Computed values

## beta-Si3N4 (space group P63/m)
GFN1-xTB (tight binding) results
unit cell volume: 158.6 Å³
number of formula units Z: 2

## Bi₃RhCa₃ (space group Cmcm)
r2SCAN results
unit cell volume: 3418 Å³
number of formula units Z: 16

## TaMg₂O₄ (space group I4₁/amd)
r2SCAN results
unit cell volume: 305.2 Å³
number of atoms in the cell: 28

## CuNb (space group Cmcm)
r2SCAN results
unit cell volume: 118.5 Å³
number of atoms in the cell: 8

## W₅Ti₄ (space group P3̄m1)
HSE06 results
unit cell volume (Z = 1): 143.9 Å³
volume per atom: 15.99 Å³

## Sc6RuGe2 (space group P-62m)
PBEsol results
unit cell volume: 178.3 Å³
number of atoms in the cell: 9

## NbTi₂Zr₂N₅ (space group C2/m)
PET-MAD-S 1.6 (machine-learned potential) results
unit cell volume (20 atoms): 217.4 Å³

## Tl₁₃Mn₂Li₂O₃ (space group C2/m)
r2SCAN results
unit cell volume: 910.0 Å³
number of formula units Z: 2

## RhIrRuTa (space group Pmmm)
r2SCAN results
unit cell volume (Z = 1): 58.26 Å³

## MoTa₄ (space group I4/m)
r2SCAN results
unit cell volume (10 atoms): 175.3 Å³

## PbSc₂S₄ (space group R3̄m)
BEEF-vdW results
unit cell volume (hexagonal axes): 590.5 Å³
number of atoms in the cell: 21
volume per atom: 28.12 Å³

## Rh₂FeS₄ (space group P1̄)
r2SCAN results
unit cell volume (7 atoms): 116.8 Å³

## In₂BaCs₂I₆ (space group C2/m)
r²SCAN+rVV10 results
unit cell volume (22 atoms): 1135 Å³

## ScVFe4 (space group F-43m)
r2SCAN results
unit cell volume: 330.7 Å³
number of formula units Z: 4

## CaHgI2 (space group R-3m)
HSE06 results
unit cell volume (hexagonal axes): 580.2 Å³
number of formula units Z: 3

## InB₂N₃ (space group P3m1)
PET-OMAD-S (machine-learned potential) results
unit cell volume (Z = 1): 52.19 Å³
volume per atom: 8.698 Å³